Computed values

Au$_{6}$La$_{2}$Tl in P$\bar{3}$m1; HISS; volume of the unit cell: 207.3 Å³; number of formula units Z: 1
AlAsGaN in P$\bar{6}$m2; vdW-DF-cx; volume of the unit cell: 81.46 Å³; number of formula units Z: 1
Cs2LiGaF6 in P-3m1; PET-MAD-S 1.6 (machine-learned potential); volume of the unit cell (Z = 1): 168.7 Å³; volume per atom: 16.87 Å³
Ge$_{2}$LaY in Amm2; PBEsol; volume of the unit cell: 193.2 Å³; number of formula units Z: 2; volume per atom: 24.15 Å³
Mn$_{2}$Sb$_{4}$Zn$_{3}$ in P$\bar{3}$m1; r2SCAN+rVV10; volume of the unit cell (9 atoms): 197.0 Å³
NSc$_{2}$ in I4$_{1}$/amd; r2SCAN; volume of the unit cell (Z = 4): 191.6 Å³
CsCl2 in C2/m; PBEsol; volume of the unit cell: 451.6 Å³; number of atoms in the cell: 12; volume per atom: 37.64 Å³
LaAlTe2 in Pm; vdW-DF-C09; volume of the unit cell: 115.0 Å³; number of formula units Z: 1
Ge$_{2}$HfV in P4/mmm; PBE (remark: not the ground state); volume of the unit cell: 73.71 Å³; number of formula units Z: 1
BaIr$_{4}$Sb$_{12}$ in Im$\bar{3}$; r2SCAN+rVV10; volume of the unit cell (34 atoms): 830.3 Å³
NiRh4Ir7 in P-1; r2SCAN; volume of the unit cell (12 atoms): 165.8 Å³; volume per atom: 13.82 Å³
HfOY$_{3}$ in Pm$\bar{3}$m; HSE06; volume of the unit cell (5 atoms): 112.4 Å³
Ag$_{2}$Ni$_{3}$O$_{8}$Sb in R$\bar{3}$m; PET-OMat-S (machine-learned potential); volume of the unit cell (hexagonal axes, 42 atoms): 512.6 Å³
MoNb$_{2}$Ta in Immm; r2SCAN; volume of the unit cell: 138.6 Å³; number of atoms in the cell: 8
EuDy2O4 in Pnma; PBE+U; volume of the unit cell (Z = 4): 416.9 Å³
Ba$_{3}$FeN$_{3}$ in P6$_{3}$/m; r2SCAN; volume of the unit cell (14 atoms): 315.8 Å³
Ca$_{2}$In$_{3}$Si$_{2}$ in C2/m; r2SCAN; volume of the unit cell: 332.2 Å³; number of atoms in the cell: 14
FeRuSi$_{4}$ in P4/mmm; AM05; volume of the unit cell (6 atoms): 81.40 Å³
Sn2Cd4SeTe5 in P3m1; r2SCAN; volume of the unit cell: 342.4 Å³; number of atoms in the cell: 12; volume per atom: 28.54 Å³
AgLaSb$_{2}$ in P4/nmm; BEEF-vdW; volume of the unit cell (Z = 2): 218.9 Å³
Cs2RbIrO4 in I-4m2; r2SCAN; volume of the unit cell (Z = 2): 351.0 Å³
N$_{3}$OS$_{2}$Sc$_{6}$ in C2/m; PBEsol; volume of the unit cell: 311.7 Å³; number of formula units Z: 2; volume per atom: 12.99 Å³
Pd4Ag3H3 in R-3m; r2SCAN+rVV10; volume of the unit cell (hexagonal axes, Z = 3): 350.4 Å³; volume per atom: 11.68 Å³
Pb4Sn2P2O13 in Imm2; PBEsol; volume of the unit cell: 520.0 Å³; number of formula units Z: 2
La2SbO2 in I4/mmm; OFR2; volume of the unit cell: 223.1 Å³; number of formula units Z: 2; volume per atom: 22.31 Å³
GaInN$_{2}$ in P3m1; SevenNet-0 (machine-learned potential); volume of the unit cell: 110.8 Å³; number of atoms in the cell: 8
AgInPdPt in Pmmm; PBEsol; volume of the unit cell (Z = 1): 64.98 Å³
cooperite (platinum(II) sulfide); PBEsol; volume of the unit cell (Z = 2): 73.15 Å³; volume per atom: 18.29 Å³
TaWAl6 in P4/mmm; vdW-DF-cx; volume of the unit cell: 123.4 Å³; number of formula units Z: 1
CdSiO$_{3}$ (cadmium metasilicate) in C2/m; PBEsol; volume of the unit cell: 198.2 Å³; number of atoms in the cell: 20
Hf3SnO8 in P-43m; TM; volume of the unit cell (12 atoms): 132.0 Å³
AuCuO$_{8}$Re$_{2}$ in I$\bar{4}$; PBEsol; volume of the unit cell (Z = 2): 309.8 Å³